DFT results

Calculations on the barium strontium iron oxide BaSrFe4O8 (space group P-31m) with r2SCAN+U yield a total spin moment of 0.00 μB per formula unit. Calculations on VPt3S2Se6 (space group Pm) with rVV10 (remark: another spin order may be lower) yield a total spin moment of 1.33 μB per formula unit.